Formula & Space group & Functional & Remark & Result \\
\hline
CdSe & R3m & r²SCAN and r²SCAN+rVV10 & signs depend on the cell's orientation & linear electro-optic coefficient r33 -4.20 pm/V; linear electro-optic coefficient r13 2.03 pm/V; linear electro-optic coefficient r51 1.99 pm/V; linear electro-optic coefficient r22 -1.10 pm/V \\
NbOCl3 & P-421m & r²SCAN and r²SCAN+rVV10 & signs depend on the cell's orientation & linear electro-optic coefficient r63 -0.63 pm/V; linear electro-optic coefficient r41 -0.47 pm/V \\